First-principles data

Within LDA, SnH4 in C2/c (remark: doubtful: it relaxed to a cell whose proportions differ from the given one's by over 8%) is found to have a unit cell volume of 250.6 Å³ and a number of atoms in the cell of 20. LiAgSn$_2$Te$_3$ in No. 160 was studied in r2SCAN, where its cell volume (hexagonal axes, Z = 3) equals 607.5 Å³. Cs$_2$Zn$_3$CrP$_4$ in No. 21 was studied in PBE, where its conventional cell volume (20 atoms) equals 489.4 Å³. MgZrRuGa in No. 216 was studied in SevenNet-l3i5 (machine-learned potential), where its volume of the unit cell equals 277.1 Å³ and its number of formula units Z equals 4. Mo$_2$Tc$_5$Ge$_2$ in No. 63 was studied in r2SCAN, where its unit cell volume equals 518.4 Å³ and its number of formula units Z equals 4. Sr$_2$GeO$_4$ (strontium orthogermanate) in No. 139 was studied in PBEsol+D3(BJ)-ATM, where its conventional cell volume (14 atoms) equals 176.6 Å³ and its volume per atom equals 12.61 Å³. Ba2ZrTiO6 in P4mm was studied in PET-MAD-S 1.6 (machine-learned potential), where its cell volume V (10 atoms) equals 139.4 Å³. FePO$_4$ (iron phosphate) in No. 14 was studied in r²SCAN+U, where its unit cell volume (Z = 4) equals 436.3 Å³ and its volume per atom equals 18.18 Å³. Within r2SCAN, Sr$_4$Ag in No. 221 is found to have a unit cell volume (5 atoms) of 249.4 Å³. defect chalcopyrite cadmium gallium telluride in No. 82 was studied in PET-OMAD-S (machine-learned potential), where its conventional cell volume (14 atoms) equals 438.5 Å³. BiSbN$_2$Cl$_2$ in No. 65 was studied in PBE, where its cell volume V equals 244.7 Å³ and its number of atoms in the cell equals 12. Ba$_2$SrS$_3$ in No. 164 was studied in AM05, where its unit cell volume (6 atoms) equals 184.2 Å³.